DFT results

Mn$_3$Li$_5$O$_8$ in P1 by r2SCAN+U => unit cell volume 136.2 Å³, number of atoms in the cell 16
WKO$_3$ in P6$_3$/mmc by r2SCAN+rVV10 => unit cell volume 385.5 Å³, number of formula units Z 6
PtLaAs in I4$_1$md by MS-PBEl => unit cell volume 269.7 Å³, number of formula units Z 4
NiZnO$_2$ in C2/m by PBEsol (remark: not the ground state) => unit cell volume (Z = 2) 74.66 Å³
C$_8$H$_{18}$Cd$_2$Cl$_4$N$_2$O$_6$ in P2$_1$/c by r2SCAN+rVV10 => unit cell volume 830.4 Å³, number of formula units Z 2
SrHN in Pnma by PET-OMat-S (machine-learned potential) (remark: doubtful: it relaxed to a cell whose proportions differ from the given one's by over 8%) => unit cell volume 176.2 Å³, number of formula units Z 4, volume per atom 14.68 Å³
ordered Bi$_2$Te$_{1.5}$S$_{1.5}$ in Pmn2$_1$ by PET-OMAD-S+D3(BJ) (machine-learned potential) (remark: doubtful: it relaxed to a cell whose proportions differ from the given one's by over 8%) => unit cell volume (20 atoms) 554.4 Å³
Mg$_3$BaTe$_4$ in Pm$\bar{3}$m by PET-OMAD-S (machine-learned potential) => unit cell volume 248.4 Å³, number of formula units Z 1